First-principles data

Calculations on AlNaK2GeS5 (P1) with r²SCAN yield a magnetic moment of 0.00 μB per formula unit. Calculations on Fe10YSi2 (Immm) with r²SCAN yield a magnetic moment of 24.22 μB per formula unit. With r²SCAN, we obtain for PdRh2Fe (P4/mmm) a total spin moment of 4.51 μB/formula unit. Calculations on PdCo (P-6m2) with HSE12s yield a total spin moment per formula unit of 2.52 μB. With r²SCAN, we obtain for CsPd2H (Fd-3m) a total moment μ_tot of 0.00 μB per formula unit. With r²SCAN, we obtain for Cu3Au-type PtNi3 a net moment per formula unit of 2.87 μB. Calculations on SnO5S (C2/c) with HSE06 yield a total moment μ_tot of 0.00 μB per formula unit. With r2SCAN+rVV10, we obtain for AgTl2PTe4 (I-42m) a magnetic moment per formula unit of 0.00 μB. Calculations on MnZn2CuSe4 (I-42m) with r²SCAN yield a total magnetic moment of 4.0 μB/formula unit. With r²SCAN, we obtain for Sn4Ca2Eu (Immm) (remark: another spin order may be lower) a net moment of 7.08 μB/formula unit. With r2SCAN-L, we obtain for PtCr (P4/mmm) (remark: other calculations of this phase find no net moment) a total spin moment per formula unit of 0.99 μB. With LAK, we obtain for CaOsRuO6 (P312) a magnetic moment per formula unit of 0.00 μB. Calculations on GdLa2O3 (P-3m1) with r²SCAN yield a total magnetic moment of 0.00 μB/formula unit. Calculations on InBi3Te6 (R3m) with HSE06+D3 yield a total magnetic moment per formula unit of 0.00 μB. Calculations on Mg2CeLa (Fm-3m) with GGA-PBEsol (remark: another spin order may be lower) yield a magnetic moment of 0.91 μB per formula unit. With r²SCAN, we obtain for Rh2MnTh (Fm-3m) a net magnetic moment per f.u. of 4.67 μ_B. With r²SCAN, we obtain for V2SnHf2Se10 (P-3m1) (remark: another spin order may be lower) a total magnetic moment per formula unit of 2.23 μB. With r²SCAN, we obtain for niobium dioxide (NbO2) (I4_1/a) a net moment per formula unit of 0.00 μB. Calculations on Au3Pd4Fe (P4/mmm) with r²SCAN yield a magnetic moment of 3.97 μB/formula unit. Calculations on RhNiAl (P3m1) with PBEsol+SOC (remark: doubtful) yield a magnetic moment per formula unit of 0.23 μB. Calculations on ZrRu2Ge (Fm-3m) with r²SCAN yield a net moment of 0.00 μB/formula unit. With PBE+U, we obtain for MnHf2Li2F14 (C2/m) (remark: another spin order may be lower) a magnetic moment of 3.00 μB/formula unit. Calculations on Ni5Pu (P6/mmm) with r²SCAN (remark: doubtful: the run may have ended in a false, metastable or unconverged electronic or spin state) yield a total spin moment of 6.38 μB per formula unit. With HSE06, we obtain for PbMgO4C (Pnma) a magnetic moment of 0.00 μB per formula unit. Calculations on BiCoO3 (Pm-3m) with LDA (remark: another spin order may be lower) yield a total magnetic moment of 1.59 μB per formula unit. With HSE06, we obtain for Np4As3P (Im-3m) (remark: another spin order may be lower) a total magnetic moment per formula unit of 15.73 μB. With r2SCAN+rVV10, we obtain for BiSbF (P21/m) a magnetic moment of 0.00 μB per formula unit. Calculations on NaK2Sb (P6_3/mmc) with GGA-PBE yield a magnetic moment per formula unit of 0.00 μB. With r²SCAN, we obtain for Na2BeO2 (P21/c) a total magnetic moment of 0.00 μB/formula unit. With r²SCAN, we obtain for PbFe5 (Cmmm) (remark: another spin order may be lower) a net moment per formula unit of 13.74 μB. Calculations on cubic potassium hexafluoromanganate with GGA-PBEsol (remark: other calculations of this phase find no net moment) yield a net magnetic moment of 3.00 μB/formula unit. Calculations on Ta2MnMgSe6 (Imm2) with r2SCAN+rVV10 (remark: the magnetic order is undecided) yield a magnetic moment per formula unit of 0.5 μB.